Calculated properties

crystal & space group & theory & result \\
\hline
SnSi$_2$ & P$\bar{3}$m1, #164 & DFT (PBEsol) & volume of the conventional unit cell 143.2 Å³; number of atoms in the cell 6 \\
LiAgC$_2$ & P$\bar{6}$m2, #187 & DFT (PBEsol) & volume of the conventional unit cell (4 atoms) 64.27 Å³ \\
Na$_4$Ag$_2$PSb & Amm2, #38 & DFT (r2SCAN) & volume of the conventional unit cell 382.1 Å³; number of formula units Z 2 \\
double perovskite Ba$_2$YSbO$_6$ & Fm$\bar{3}$m, #225 & DFT (PBEsol) & volume of the conventional unit cell (40 atoms) 591.2 Å³; volume per atom 14.78 Å³ \\
CdSnNAs & R3m, #160 & DFT (PBEsol) & volume of the conventional unit cell (hexagonal axes) 251.6 Å³; number of atoms in the cell 12 \\
CsNiScS$_3$ & P2$_1$/m, #11 & r2SCAN+rVV10 & volume of the conventional unit cell (12 atoms) 296.6 Å³ \\
CuNiWO$_4$ & Cmcm, #63 & PBE+U & volume of the conventional unit cell (28 atoms) 333.8 Å³ \\
W$_2$MoReTe$_8$ & Pm, #6 & PBE+D3(BJ) & volume of the conventional unit cell 295.2 Å³; number of atoms in the cell 12; volume per atom 24.60 Å³ \\